crystal; space group; functional; result
Hf₃GeO₈; I4̄2m; PBEsol; "unit cell volume (Z = 2) 257.4 Å³; volume per atom 10.73 Å³"
SnIrHf; F4̄3m; PET-OMat-S (machine-learned potential); cell volume (Z = 4) 257.9 Å³
alpha-GaAgO₂; -; r2SCAN0; conventional cell volume (hexagonal axes, Z = 3) 141.1 Å³
In₄Sb₃N; P4̄3m; rev-vdW-DF2; "volume of the conventional unit cell (Z = 1) 243.2 Å³; volume per atom 30.40 Å³"
NH₄VCl₃; P3̄; r2SCAN+rVV10; unit-cell volume (Z = 2) 248.0 Å³
Al₃ScO₆; R3; rigid-ion Morse (force field); "volume of the conventional unit cell (hexagonal axes) 276.5 Å³; number of atoms in the cell 30"
AgYCaSrSe₄; P2/m; LDA; "volume of the unit cell 196.3 Å³; number of formula units Z 1; volume per atom 24.54 Å³"
Al4N2PAs; I-42m; PET-OMAD-S (machine-learned potential); cell volume (16 atoms) 243.6 Å³